DFT results

With r2SCAN+rVV10, we obtain for Cs1 Er1 S2 (space group R-3m, no. 166) an energy offset between the first and second valence bands of 0.00 eV.

Calculations on Cs2 I6 La1 Li1 (space group P-3m1, no. 164) with r2SCAN+rVV10 yield an energy offset between the first and second valence bands of 0.10 eV.

With r2SCAN+rVV10, we obtain for tin(IV) fluoride (space group Cmmm, no. 65) an energy offset between the first and second valence bands of 0.10 eV.

With r2SCAN+rVV10, we obtain for beryllium selenide (space group P-3m1, no. 164) an energy offset between the first and second valence bands of 0.00 eV.

Calculations on C6H5NO2S3 (space group P2_1/c, no. 14) with r2SCAN+rVV10 yield an energy offset between the first and second valence bands of 0.00 eV.

Calculations on K2UHfN4 (space group P2/m) with r²SCAN yield an energy offset between the first and second valence bands of 0.56 eV.

With r²SCAN, we obtain for CaAlTaO5 (space group C2/c) an energy offset between the first and second valence bands of 0.11 eV.

Calculations on yttrium fluoride (space group P-3c1, no. 165) with r²SCAN yield an energy offset between the first and second valence bands of 0.12 eV.